Simulation summary

compound  symmetry  theory  result
TiAu$_{2}$Cu  P4mm  PBEsol  conventional cell volume 61.80 Å³; number of formula units Z 1
trigonal Ag3CeBi2 intermetallic  No. 164  r2SCAN  volume of the unit cell 150.1 Å³; number of atoms in the cell 6; volume per atom 25.02 Å³